First-principles data

Hf3Si3N8 in P-6, hexagonal / r²SCAN / cell volume V (Z = 1): 187.6 Å³
Sc3C2 in Fddd, orthorhombic / GGA-PBEsol / cell volume (80 atoms): 1237 Å³
Bi7Rb3O9Te3 in P63, hexagonal / r²SCAN / volume of the conventional unit cell (44 atoms): 1298 Å³
Ta3Si5C8 in P3m1, trigonal / MACE-MPA-0 (machine-learned potential) / unit-cell volume (16 atoms): 192.2 Å³
Mo2ZnO5 in Cm, monoclinic / r²SCAN / volume of the unit cell (128 atoms): 1444 Å³
Tl2V3Ti3C2 in P-4m2, tetragonal / GGA-PBE / conventional cell volume: 144.8 Å³ / number of atoms in the cell: 10
AlAu2La2 in P4/mbm, tetragonal / SevenNet-l3i5 (machine-learned potential) (remark: doubtful: it relaxed to a cell whose proportions differ from the given one's by over 8%) / cell volume (10 atoms): 259.1 Å³
GaAlSc6O in I-4m2, tetragonal / r²SCAN / cell volume V (Z = 2): 339.1 Å³
U2NaCsO7 in P4/mmm, tetragonal / r²SCAN / unit cell volume (11 atoms): 196.1 Å³ / volume per atom: 17.83 Å³
ordered Mg0.25Zn0.75Po in P-43m, cubic / BEEF-vdW / conventional cell volume: 280.6 Å³ / number of atoms in the cell: 8
gallium(III) antimonide (GaSb) in Immm, orthorhombic / PET-OMat-S (machine-learned potential) / unit cell volume (4 atoms): 96.41 Å³
Al6AuAg3Sr2 in P-6m2, hexagonal / PET-OMAD-S (machine-learned potential) / unit-cell volume (Z = 1): 235.7 Å³ / volume per atom: 19.64 Å³
Sr2ZnPBi in P21/m / r²SCAN / unit cell volume: 311.2 Å³ / number of formula units Z: 2 / volume per atom: 31.12 Å³
Ir2Si3 in P63/mmc, hexagonal / PET-OMat-S (machine-learned potential) / unit cell volume: 155.0 Å³ / number of atoms in the cell: 10
scheelite zirconium orthogermanate / r²SCAN / volume of the conventional unit cell (24 atoms): 252.1 Å³
YCsSeTe in R3m, rhombohedral / r2SCAN+D3(BJ)-ATM+SOC / cell volume V (hexagonal axes): 425.5 Å³ / number of formula units Z: 3